Simulation summary

Formula	Space group	Method	Remark	Total magnetic moment per formula unit [μB]
triclinic Al2Fe4GeSi	P1, #1	r2SCAN meta-GGA	-	6.82
hexagonal B3Co4Ni3	P6_3mc, #186	r2SCAN meta-GGA	the magnetic order is undecided	0.00
TaCo2Ga	P4/mmm	DFT (PBEsol)	another spin order may be lower	1.34
Rh3Te8	P2/m	r2SCAN meta-GGA	-	0.00
rhombohedral CSiSnV	R3m, #160	rev-vdW-DF2	another spin order may be lower	1.62
trigonal Cl6MnPbV	P-31c, #163	r2SCAN+U+rVV10	-	0.00
SrC2	Cmce	r2SCAN meta-GGA	-	0.00
trigonal BiGaMg2S5	P3m1, #156	r2SCAN meta-GGA	-	0.00
PbSrRu2O6	Imm2	DFT (PBE)	another spin order may be lower	3.69
monoclinic Mn2Mo	C2/m, #12	r2SCAN meta-GGA	doubtful; another spin order may be lower	5.11
monoclinic Hg2S3Zn	Cc, #9	r2SCAN+rVV10	-	0.00
rhombohedral Li2MoO6Tc	R3, #146	r2SCAN+U	-	0.00
tetragonal GaTiZnZr	I-4m2, #119	r2SCAN meta-GGA	-	0.00
KPd3B	P6/mmm	r2SCAN meta-GGA	-	0.00
tetragonal BiK6Sr	P4/nmm, #129	r2SCAN meta-GGA	the magnetic order is undecided	0.36
orthorhombic CuLuO3	P2_12_12, #18	r2SCAN+U	-	0.00
triclinic Mo7O32SeZr4	P1, #1	r2SCANh	-	0.00
BaGdO6I	P312	HSE06 hybrid DFT	another spin order may be lower	7.00
tetragonal CoCsF4	P4/mmm, #123	DFT (PBE)	-	0.00
monoclinic BaC2	C2/c, #15	r2SCAN meta-GGA	-	0.00
orthorhombic HfO4Pt	Cmmm, #65	r2SCAN meta-GGA	-	0.00
monoclinic Co3GeNiSi	Pm, #6	r2SCAN meta-GGA	another spin order may be lower	2.44
monoclinic Nb2OTe2	P2_1/m, #11	r2SCAN+rVV10	the magnetic order is undecided	0.07
monoclinic AgAuLiO4Ta	P2/c, #13	HSE06 hybrid DFT	-	0.00